{"compound": "Ta3Ru5", "space_group": "Pbam", "method": "r²SCAN", "unscreened plasma energy of free electrons [eV]": 3.35, "least unscreened plasma energy over polarisations [eV]": 2.73, "lowest plasmon [eV]": 11.29, "sunlight absorbed by an opaque piece [%]": 43, "daylight through a 10 nm film [%]": 14, "width of hyperbolic range [eV]": 0.00}
{"compound": "BaAcMnO4", "space_group": "I4mm", "method": "r2SCAN+U", "states at Fermi level with spin-orbit coupling [per eV per atom]": 0.13}
{"compound": "Ca2Sc2CBi2", "space_group": "I4/mmm", "method": "r²SCAN", "electrons per atom (filled shells, Sc 3d)": 1.8, "electrons per atom (filled shells, C 2p)": 3.7, "band centre from the Fermi level (filled shells, C 2p) [eV]": -2.29, "electrons per atom (filled shells, Bi 6s)": 1.7, "band centre from the Fermi level (filled shells, Bi 6s) [eV]": -11.31, "electrons per atom (filled shells, Bi 6p)": 4.5}
{"compound": "largely disordered AgOs/ZrO2 gate stack, with 2 interfacial O atoms per nm²", "method": "r2SCAN with HSE06 band edges", "remark": "a learned potential made the glass; doubtful", "hole barrier [eV]": 3.338}
{"compound": "Li3Pb2Cl7", "space_group": "Cmc21", "method": "r2SCAN+rVV10", "energy above hull [meV/atom]": 69, "cohesive energy [eV/atom]": 3.41, "density [g/cm³]": 3.93, "formation energy with spin-orbit coupling [eV/atom]": -1.674}
{"compound": "Ta5Ge", "space_group": "Cm", "method": "r²SCAN", "net magnetic moment [μB per atom]": 0.00}
{"compound": "C8H6Br2Cu2N4", "space_group": "P21/c", "method": "r2SCAN+rVV10 shifted to the HSE06 gap", "refractive index at 589 nm (at 45° from c)": 1.92, "refractive index at 589 nm (along b)": 2.94, "refractive index at 589 nm (at 21° from a)": 3.25}
{"compound": "KB5O7(OH)2·H2O", "space_group": "P21/c", "method": "r2SCAN+rVV10", "mean electron effective mass [electron masses]": 0.57}
{"compound": "CaLaNiRh", "space_group": "Amm2", "method": "r²SCAN", "resistivity times mean free path along worst axis [×10⁻¹⁶ Ω m²]": 88.0}
{"compound": "Sc2SbS", "space_group": "Pnma", "method": "r²SCAN", "reflectance (450 nm) [%]": 35, "reflectance (550 nm) [%]": 35, "reflectance (633 nm) [%]": 32, "reflectance (650 nm) [%]": 33}
{"compound": "KGaTe3", "space_group": "P1", "method": "r2SCAN+rVV10", "electron mass (at 22° from [10−1]) [m_e]": 1.0, "electron mass (at 14° from the normal to the ac plane) [m_e]": 2.2, "electron mass (at 18° from a) [m_e]": 4.9}
{"compound": "LiCa7Ge3H3", "space_group": "Pnma", "system": "point defect La_Ca, site 8d at 0.09 0.11 0.94, in the growth that favours it most", "method": "r2SCAN with HSE06 band edges", "formation energy with Fermi level at valence band top (charge +1) [eV]": -0.46}
{"compound": "Y6Ge3S14", "space_group": "P3", "system": "holes", "method": "r2SCAN+SOC", "remark": "The undoped crystal's own electrons and holes change the coefficient by 10 μV/K or more up to 10¹⁸ per cm³ at 900 K, and the second set's often at heavier doping and lower temperature too. Those values hang on the gap, and on giving electrons and holes the same relaxation time. r2SCAN usually makes a gap too narrow. HSE06 gives these bands a gap of 1.98 eV; The holes are so heavy that they may hop rather than move in bands, which the calculation assumes", "Seebeck coefficient at 600 K (doping 1e+18 per cm³) [μV/K]": 747, "Seebeck coefficient at 600 K (doping 1e+19 per cm³) [μV/K]": 548, "Seebeck coefficient at 600 K (doping 1e+20 per cm³) [μV/K]": 348, "Seebeck coefficient at 600 K (doping 1e+21 per cm³) [μV/K]": 133}
{"compound": "KLaFe(CN)6", "space_group": "P-31c", "system": "(10-11) surface, ending in half a plane of FeN2 over K", "method": "r²SCAN", "empty surface states below conduction bottom [eV]": 2.71, "tensile surface stress averaged over directions [N/m]": 0.2}
{"compound": "Hf3TaS2Se6", "space_group": "P2/m", "system": "2D slab, 1 layer", "method": "rVV10", "cleavage energy [J/m²]": 0.41}
{"compound": "RbFeO6I", "space_group": "P312", "method": "HLE16", "remark": "doubtful", "calculated widest gap near the Fermi level [eV]": 0.924}
{"compound": "MgMnB4", "space_group": "Cmmm", "method": "r²SCAN", "mean Bader charge (Mg) [e]": 1.72, "mean Bader charge (Mn) [e]": 0.72, "mean Bader charge (B) [e]": -0.61}
{"compound": "Sc8Fe2Ga", "space_group": "C2/m", "method": "r²SCAN", "electrons per atom (filled shells, Ga 4p)": 3.1, "band centre from the Fermi level (filled shells, Ga 4p) [eV]": -1.84}
{"compound": "Ti6C2O", "space_group": "P42/mnm", "system": "(001) facet, 18.3 Å film", "method": "HSEsol", "work function [eV]": 3.20}
{"compound": "FrMgFeF6", "space_group": "Imma", "method": "r2SCAN+U", "hole mass (along a) [m_e]": 8.2}
{"compound": "BaPd3Te2", "space_group": "C2/m", "method": "r²SCAN", "field gradient Vzz (Ba) [×10²¹ V/m²]": -3.85, "field gradient's asymmetry (Ba)": 0.79, "quadrupole coupling size (Ba) [MHz]": 22.0, "highest NQR line (Ba) [MHz]": 12.1}
{"compound": "wurtsalt ZnZrN2", "system": "(11-20) facet", "method": "the study of adsorption in HSE06+D4 (starting from r2SCAN's structures)", "adsorption energy of H by HSE06+D4 [eV]": -0.13}
{"compound": "DyMn2Ge2", "space_group": "I4/mmm", "system": "(100) facet, 7.8 Å film", "method": "GGA-PBEsol", "work function [eV]": 4.09}
{"compound": "K2CdBr2Cl2", "space_group": "C2/m", "method": "GGA-PBEsol", "lowest optical phonon at the zone centre (negative if imaginary) [cm⁻¹]": 49.95}
{"compound": "C8H4N2", "space_group": "P21/c", "system": "at 4.5 GPa", "method": "GW (G0W0 from r2SCAN)", "calculated band gap [eV]": 4.84}
{"compound": "CrNi4", "space_group": "I4/m", "method": "r²SCAN", "log moment slope with log volume": 1.92, "hydrostatic bulk modulus [GPa]": 200}
{"compound": "CoFe6Ni7", "space_group": "P4/mmm", "system": "at 1.5 GPa", "method": "GGA-PBEsol", "net magnetic moment [μB per atom]": 1.49}
{"compound": "Cu2HgSiSe2S2", "space_group": "C2", "method": "r²SCAN", "energy above hull [meV/atom]": 21, "cohesive energy [eV/atom]": 3.41, "density [g/cm³]": 5.77, "formation energy with spin-orbit coupling [eV/atom]": -0.423}
{"compound": "Mg6PdAg2", "space_group": "P-3m1", "method": "r²SCAN", "shear modulus [GPa]": 28.3, "Young's modulus [GPa]": 73.3, "Poisson ratio": 0.30, "density [g/cm³]": 4.63, "hydrostatic bulk modulus [GPa]": 60.3, "universal anisotropy index": 2.7}
{"compound": "Li2IrSi3", "space_group": "P63/mmc", "system": "(10-10) facet, 8.6 Å film", "method": "r2SCAN+SOC", "work function [eV]": 3.91}
{"compound": "CoPtZnGa", "space_group": "F-43m", "method": "r²SCAN", "sizes of spin moments (with spin-orbit coupling, Co) [μB]": 1.54}
{"compound": "interface between AuPb2 and AlGaAs2(110)", "method": "r²SCAN", "interface energy [J/m²]": 0.63}